CoIr3Si4 [No. 6] was studied in PBE+rVV10L, where its atomic volume equals 13.6 Å³ per atom.